Task: estimate the r2SCAN result for LiBaPb2 [P21/m].
Answer: formation energy relative to the convex hull 0.0 meV atom⁻¹, cohesive energy 2.90 eV per atom, density of states at the Fermi level 0.39 per eV per atom, unrenormalised electronic heat capacity coefficient 3.72 mJ/(mol K²), D$_{calc}$ 7.22 g/cm³ and SOC-corrected formation energy -0.634 eV per atom

Q: What does r2SCAN+rVV10 give for TiSbS4 [P2/m]?
A: The formation energy relative to the convex hull is 54 meV atom⁻¹, the cohesive energy is 4.18 eV per atom, the density of states at the Fermi level is 0.39 per eV per atom, the unrenormalised electronic heat capacity coefficient is 5.52 mJ/(mol K²), the D$_{calc}$ is 3.80 g/cm³ and the SOC-corrected formation energy is -0.840 eV per atom.

Q: What does r2SCAN give for LaAu2Zn5 [Immm]?
A: The formation energy relative to the convex hull is 36 meV atom⁻¹, the cohesive energy is 2.68 eV per atom, the density of states at the Fermi level is 0.44 per eV per atom, the unrenormalised electronic heat capacity coefficient is 8.40 mJ/(mol K²), the D$_{calc}$ is 9.56 g/cm³ and the SOC-corrected formation energy is -0.429 eV per atom.

Q: What does r2SCAN give for NaMg(SO4)2 [P-3m1]?
A: The formation energy relative to the convex hull is 96 meV atom⁻¹, the cohesive energy is 4.39 eV per atom, the density of states at the Fermi level is 0.50 per eV per atom, the unrenormalised electronic heat capacity coefficient is 14.2 mJ/(mol K²) and the D$_{calc}$ is 2.61 g/cm³.

Task: estimate the r2SCAN+rVV10 result for monoclinic Ba2 Ni1 Sb2 [C2/m, No. 12].
Answer: formation energy relative to the convex hull 89 meV atom⁻¹, cohesive energy 3.89 eV per atom, density of states at the Fermi level 0.60 per eV per atom, unrenormalised electronic heat capacity coefficient 7.15 mJ/(mol K²), D$_{calc}$ 5.95 g/cm³ and SOC-corrected formation energy -0.905 eV per atom

Task: estimate the r2SCAN result for Ca2MnGaSe5 [Cmc21].
Answer: formation energy relative to the convex hull 75 meV atom⁻¹, cohesive energy 3.92 eV per atom, density of states at the Fermi level 0.19 per eV per atom, unrenormalised electronic heat capacity coefficient 4.14 mJ/(mol K²) and D$_{calc}$ 4.60 g/cm³

Task: estimate the r2SCAN result for orthorhombic Ga2 Mg8 Zn1 [Immm, No. 71].
Answer: formation energy relative to the convex hull 46 meV atom⁻¹, cohesive energy 1.96 eV per atom, density of states at the Fermi level 0.31 per eV per atom, unrenormalised electronic heat capacity coefficient 7.9 mJ/(mol K²) and D$_{calc}$ 2.99 g/cm³

Q: What does r2SCAN give for hexagonal Ga1 Si1 Y1 [P6$_{3}$/mmc, No. 194]?
A: The formation energy relative to the convex hull is 29 meV atom⁻¹, the cohesive energy is 4.58 eV per atom, the density of states at the Fermi level is 0.19 per eV per atom, the unrenormalised electronic heat capacity coefficient is 1.38 mJ/(mol K²) and the D$_{calc}$ is 5.28 g/cm³.

Q: What does r2SCAN give for cubic Ga1 Ir1 Mn1 Rh1 [F-43m, No. 216]?
A: The formation energy relative to the convex hull is 17 meV atom⁻¹, the cohesive energy is 5.26 eV per atom, the density of states at the Fermi level is 0.45 per eV per atom, the unrenormalised electronic heat capacity coefficient is 4.28 mJ/(mol K²), the D$_{calc}$ is 12.66 g/cm³ and the SOC-corrected formation energy is -0.586 eV per atom.

Task: estimate the r2SCAN result for orthorhombic Ca1 Nb1 Ni10 [Pmmm, No. 47].
Answer: formation energy relative to the convex hull 89 meV atom⁻¹, cohesive energy 4.63 eV per atom, density of states at the Fermi level 0.79 per eV per atom, unrenormalised electronic heat capacity coefficient 22.3 mJ/(mol K²) and D$_{calc}$ 7.86 g/cm³

Task: estimate the r2SCAN result for TiRuPt [Cm].
Answer: formation energy relative to the convex hull 66 meV atom⁻¹, cohesive energy 6.28 eV per atom, density of states at the Fermi level 0.57 per eV per atom, unrenormalised electronic heat capacity coefficient 4.05 mJ/(mol K²), D$_{calc}$ 12.99 g/cm³ and SOC-corrected formation energy -0.725 eV per atom

Q: What does r2SCAN give for orthorhombic Rh1 Sb1 Y1 [Pnma, No. 62]?
A: The formation energy relative to the convex hull is 0.0 meV atom⁻¹, the cohesive energy is 5.15 eV per atom, the density of states at the Fermi level is 0.45 per eV per atom, the unrenormalised electronic heat capacity coefficient is 3.21 mJ/(mol K²), the D$_{calc}$ is 8.19 g/cm³ and the SOC-corrected formation energy is -1.113 eV per atom.

Task: estimate the r2SCAN result for monoclinic Pd2 Si4 Zr3 [C2/m, No. 12].
Answer: formation energy relative to the convex hull 45 meV atom⁻¹, cohesive energy 5.75 eV per atom, density of states at the Fermi level 0.38 per eV per atom, unrenormalised electronic heat capacity coefficient 7.92 mJ/(mol K²) and D$_{calc}$ 6.64 g/cm³

Q: What does r2SCAN give for Ba2MgAg3As4 [P-4m2]?
A: The formation energy relative to the convex hull is 41 meV atom⁻¹, the cohesive energy is 3.28 eV per atom, the density of states at the Fermi level is 0.16 per eV per atom, the unrenormalised electronic heat capacity coefficient is 3.9 mJ/(mol K²) and the D$_{calc}$ is 6.46 g/cm³.

Task: estimate the r2SCAN result for monoclinic Mg1 Rh2 Y2 [C2/c, No. 15].
Answer: formation energy relative to the convex hull 33 meV atom⁻¹, cohesive energy 4.88 eV per atom, density of states at the Fermi level 0.51 per eV per atom, unrenormalised electronic heat capacity coefficient 5.95 mJ/(mol K²) and D$_{calc}$ 6.44 g/cm³

Q: What does r2SCAN+rVV10 give for Sb10S3 [R-3m]?
A: The formation energy relative to the convex hull is 54 meV atom⁻¹, the cohesive energy is 2.93 eV per atom, the density of states at the Fermi level is 0.08 per eV per atom, the unrenormalised electronic heat capacity coefficient is 2.5 mJ/(mol K²), the D$_{calc}$ is 5.94 g/cm³ and the SOC-corrected formation energy is -0.065 eV per atom.